At the r2SCAN+rVV10 level, CaIn2As2 (space group P63/mmc) shows a unit cell volume of 264.8 Å³ and a number of atoms in the cell of 10.

According to r2SCAN, HfTaFe4 (space group F-43m) has a cell volume of 333.8 Å³ and a number of atoms in the cell of 24.

At the HSE06 level, BaSrLaAlO5 (space group Pbcm) shows a volume of the unit cell of 538.6 Å³, a number of formula units Z of 4 and a volume per atom of 14.96 Å³.

According to PET-OMat-S (machine-learned potential), Ca3Ir2B (space group C2/c) has a cell volume V (Z = 4) of 536.3 Å³.

At the r2SCAN+D4 level, MnWO4 (space group P2/c) shows a volume of the conventional unit cell (12 atoms) of 136.2 Å³.

At the PBEsol level, K2PtH4 (space group P42/mnm) shows a cell volume of 247.9 Å³ and a number of formula units Z of 2.

At the PET-OMAD-S (machine-learned potential) level, Lu2Sc2InGa2N7 (space group Imm2) shows a conventional cell volume (Z = 2) of 319.3 Å³.

At the r2SCAN level, Ga5Al2P5Sb2 (space group R3m) shows a conventional cell volume (hexagonal axes) of 951.8 Å³ and a number of atoms in the cell of 42.

According to r2SCAN+SOC, HfCuAl2 (space group C2/m) has a volume of the conventional unit cell of 126.5 Å³ and a number of atoms in the cell of 8.

According to PET-OMat-S (machine-learned potential), Ca2MnZnO6 (space group P4/mmm) has a unit cell volume of 115.2 Å³ and a number of formula units Z of 1.

According to MACE-MPA-0 (machine-learned potential), In2GaAlAs4 (space group P-42m) has a unit cell volume of 212.6 Å³ and a number of formula units Z of 1.

According to TM, LaPdPb2Si (space group I4mm) has a cell volume V of 240.6 Å³, a number of formula units Z of 2 and a volume per atom of 24.06 Å³.